{"compound": "PrH2I", "space_group": "R-3m", "method": "r2SCAN+rVV10", "d_NN(Pr–H) [Å]": 2.34, "d_NN(Pr–I) [Å]": 3.22}
{"compound": "Ca3HgO4", "space_group": "Pmmn", "method": "r2SCAN+rVV10", "bulk modulus B [GPa]": 97}
{"compound": "La3ScMg2", "space_group": "P4/mmm", "method": "r2SCAN", "CIE 1976 lightness": 81, "colour parameter a*": 2, "colour coordinate b*": 1, "chroma in the CIE L*a*b* colour space": 2}
{"compound": "CF4", "space_group": "C2/c", "method": "r2SCAN+rVV10", "net magnetic moment μ [μB per atom]": 0.00}
{"compound": "La2Co2Cu", "space_group": "Immm", "method": "r2SCAN", "atomic volume [Å³ per atom]": 19.9}
{"compound": "MgSiAsP", "space_group": "I212121", "system": "(012) surface", "method": "r2SCAN+rVV10", "surface ionization energy [eV]": 5.46}
{"compound": "Hf3Ge", "space_group": "P1", "system": "germanium-site aluminum, 1 in every 8 substituted", "method": "HSE06", "DOS near E_F (about ±0.4 eV) [states/eV per atom]": 0.645}
{"compound": "α-SrTa2O6", "system": "temp. 600 K", "method": "r2SCAN", "phonon thermal conductivity along the a axis [W/(m·K)]": 2.1, "b-direction phonon thermal conductivity k_ph [W/(m·K)]": 4.4, "lattice thermal conductivity along the c axis [W/(m·K)]": 2.1}